compound & symmetry & case & theory & remark & result \\
\hline
Na3Ni2GaO6 & C2/m & - & r²SCAN+U & - & V/N 10 Å³/atom \\
ordered CdS0.75Te0.125Se0.125 & Pm & - & PET-OMAD-S (machine-learned potential) & - & V/N 26 Å³/atom \\
CuNd3O & Cmcm & - & r2SCAN & - & ΔHf -1.3 eV/atom \\
(201) NiZrGe surface & Pnma & non-spin-polarized & r2SCAN & - & E_vac − EF 3.8 eV \\
CeVO4Cl & C2/m & - & r2SCAN & - & phonon cutoff frequency 977 1/cm; frequency of the highest longitudinal optical (LO) mode at the Γ point 977 1/cm; centroid of the phonon DOS 322 1/cm; θD (from mean phonon frequency) 618 K; largest phonon band gap 199 1/cm; E_ZPE 59.9 meV atom⁻¹ \\
GaPtLa4 & P2_1/m & - & r2SCAN & - & EFG tensor eigenvalue Vzz for Ga -3.00 ×10²¹ V/m²; asymmetry parameter of the electric field gradient at Ga 0.13; magnitude of CQ(Ga) 12.4 MHz; maximum gallium nuclear quadrupole resonance (NQR) frequency 6.22 MHz \\
NbSe2 & R-3m & - & r²SCAN+rVV10 & - & ΔHf -1.0 eV/atom \\
(001) MnCaBaTe3 surface & Cmcm & top layer half a plane of Ca, then Te & r²SCAN+rVV10 & - & position of filled surface states above the valence band edge 0.23 eV; mean in-plane tensile surface stress 0.0 N/m \\
AsTeO5 & C2/c & - & r2SCAN & - & fraction of incident sunlight absorbed by an opaque specimen 77 %; visible light transmission (VLT) through a 10 nm film 95 %; spectral width of the hyperbolic regime 1.06 eV; average imaginary part of the interband relative permittivity (800–2500 nm) 4.5 \\
ordered HgTe0.75S0.25 & P-4m2 & - & r²SCAN+rVV10 & - & Hg-5d N(EF) per eV per Hg atom 0.001; Te-5s N(EF) per eV per Te atom 0.00; Te-5p N(EF) per eV per Te atom 0.011; S-3p N(EF) per eV per S atom 0.005 \\
Tb(HCO2)3 & R3m & electrons & r²SCAN + spin-orbit coupling & - & thermopower S with 1e+18 carriers/cm³ at 300 K -586 uV/K; thermopower S with 1e+19 carriers/cm³ at 300 K -389 uV/K; thermopower S with 1e+20 carriers/cm³ at 300 K -200 uV/K; thermopower S with 1e+21 carriers/cm³ at 300 K -62 uV/K \\
GaLaN2 & I-42d & - & r²SCAN with the gap of HSE06, with independent particles & - & film extinction coefficient at 193 nm 1.93; refractive index n of the film at 193 nm 2.39 \\
RuMo & Cmmm & - & r2SCAN & - & elastic shear modulus 113 GPa; Young's modulus (Y) 301 GPa; Poisson ratio (ν) 0.33; volumetric mass density 11.2 g/cm^3; bulk modulus 293 GPa; universal anisotropy factor AU 0.34 \\
AlNi2Se4 & P-3m1 & - & r²SCAN+rVV10 & - & volumetric mass density 5.65 g/cm^3; energy relative to competing phases 58 meV atom⁻¹; atomization energy per atom 4.02 eV/atom; DOS at EF 0.26 per eV per atom \\
ordered W0.875Mo0.125Se2 & P-6m2 & Vac_Se, 6n position, fractional coordinates 0.5, 0.5, 0.37, growth limit with the lowest E_form for this defect & r²SCAN+rVV10 with HSE06 band edges & - & energy of formation for net charge 0 with the electron chemical potential at the VBM 2.12 eV; energy of formation for net charge -1 with the electron chemical potential at the VBM 3.13 eV; energy of formation for net charge -2 with the electron chemical potential at the VBM 4.85 eV \\
ordered Mg0.5Cd0.5Se0.5S0.5 & R3m & - & HSE06 & - & calculated min. direct gap 2.34 eV; calculated band gap including spin-orbit coupling 2.20 eV; calculated Eg^dir (with SOC) 2.20 eV \\
melt-quenched amorphous Ge25As22Se53 & - & - & r²SCAN with HSE06's shift & a learned potential made the glass & refractive index at 1550 nm 2.824 \\
ordered Ge0.5Si0.5O2 & Cmmm & - & G0W0+BSE & - & refractive index n at 589 nm with electron-hole interaction 1.826 \\
ordered In0.75Ga0.25Sb & R3m & - & LAK & - & mean density of states in a window of roughly ±0.2 eV centred on EF 0.022 states/eV per atom \\
γ-LiFeO2 & I41/amd & - & PBEsol+DMFT at 600 K, paramagnetic & - & equal-time local moment from DMFT 4.714 μ_B; DMFT local moment m_loc on long timescales 4.69 μ_B; charge gap of the paramagnetic DMFT solution 3.5 eV \\
Al6Ag6Sr & Immm & - & r2SCAN & - & spectral width of the hyperbolic regime 0.00 eV; average imaginary part of the interband relative permittivity (800–2500 nm) 59 \\
MgB9N & R-3m & neutral N vacancy, N-rich & r2SCAN & - & unrelaxed defect formation energy 6.48 eV \\
InAl2P3 & Cc & - & r²SCAN+rVV10 & - & κph,a (300 K, r2SCAN BTE) 25.29 W m-1 K-1; lattice contribution to the thermal conductivity along b at 300 K (Boltzmann transport, r2SCAN meta-GGA) 22.31 W m-1 K-1; lattice thermal conductivity κL in the c direction at 300 K from the phonon BTE with the r2SCAN functional 26.43 W m-1 K-1; mean free path above which phonons carry half of the heat at 300 K (Boltzmann transport, r²SCAN) 600.4 nm; average lattice thermal conductivity κL at 300 K without isotope scattering (Boltzmann transport equation, r2SCAN) 24.84 W m-1 K-1; 4ph scattering rate Γ_4ph normalised by the total rate for heat-carrying modes at 300 K (BTE with r2SCAN force constants) 6.4 % \\
Ca2SbAs2 & P4/mbm & - & r²SCAN+rVV10 & - & Im ε_inter at ħω = 3 eV 8.0; Im ε_inter at ħω = 5 eV 7.9 \\